DFT results

| Compound | Symmetry | System | Method | Result |
|---|---|---|---|---|
| cubic FeSe2 | - | p-type transport | HSE06 + SOC | highest power factor over relaxation time (900 K) 41 ×10¹⁰ W/(m K² s) |
| Ga2Si2O7 | P21/c | interstitial Ga | HSE06 | transition level above valence band (+3/+1) 3.64 eV; transition level below conduction band (+3/+1) 2.19 eV |